CaNiPdAl5 [Imm2] / r2SCAN (remark: metallic, and in good metals electrons carry most of the heat) / bulk over shear modulus 1.77 / longitudinal sound speed 6.20 km/s / transverse sound speed 3.52 km/s / mean sound speed 3.91 km/s / Debye temperature 449 K / minimum lattice thermal conductivity 1.1 W/(m K)
ScCoB<sub>4</sub> [Pbam] / PBEsol / electron phonon coupling lambda 0.35 / three lowest branches share of lambda 4 % / superconducting temperature 0.27 K / superconducting temperature anisotropic 0.47 K / superconducting temperature by McMillan's formula 0.31 K / superconducting temperature by Allen and Dynes formula 0.31 K
Sr<sub>3</sub>Ir<sub>2</sub>Ga<sub>4</sub> [C2/m] / r2SCAN / formation energy -0.55 eV per atom
Rb<sub>4</sub>Hg<sub>3</sub>F<sub>12</sub> [R-3m] / r2SCAN / volume 17.6 Å³ per atom
V4MoAl [P4/mmm], at 2 GPa / MACE-MPA-0 (machine-learned potential) / lowest optical phonon at the zone centre (negative if imaginary) 90.74 cm⁻¹
Hf2Pt2GaSb [I-42d] / r2SCAN (remark: signs depend on the cell's orientation) / piezoelectric strain coefficient (d14) -3.0 pC/N / piezoelectric strain coefficient (d36) -2.6 pC/N
Li<sub>4</sub>PuO<sub>5</sub> [I4/m] / r2SCAN+U / energy above hull 0.0 meV/atom / density 6.00 g/cm³ [experimental value: density = 5.84 g/cm³ (tetragonal)]
TiMnCoGe [F-43m] / PBEsol+DMFT / largest lasting moment of a d shell in the paramagnet 0.086 μB / largest instantaneous moment of a d shell 1.783 μB